First-principles data

formula  symmetry  theory  volume [Å³/atom]
Co2Pd2Be3Al  P4/mmm, #123  r²SCAN  10.5
Pb3MgTa2O9  P3m1, #156  r²SCAN  13.3
RbRa4BaAg2  P4/mmm  r2SCAN+rVV10  52.6
H4POBr  P1, #1  HSE06+D3  14.5